{"compound": "CaPtSiGe2", "space_group": "I4mm, no. 107", "system": "-1.2% biaxial strain in the (110) plane", "method": "r²SCAN", "min. optical phonon freq. at Γ (imag. as negative) [cm^-1]": 103.4}
{"compound": "Fr2TlSb", "space_group": "Fm-3m, no. 225", "method": "r²SCAN", "magnetic moment per atom [μB per atom]": 0.00}
{"compound": "wurtzite-stannite Cu2CdSiSe4(010) surface", "system": "terminated by 2 Se, with 2 Cu beneath, from the bulk band edges", "method": "r²SCAN", "surface electron affinity (EA) [eV]": 4.19}
{"compound": "β-Ga1.75Al0.25O3/β-In0.5Al1.5O3, (010) orientation, at the in-plane lattice constant of β-Ga1.75Al0.25O3", "method": "a dielectric-dependent hybrid + spin-orbit coupling", "remark": "this method failed a lab check: barrier for holes", "valence band step from β-In0.5Al1.5O3 to β-Ga1.75Al0.25O3 [eV]": 0.255}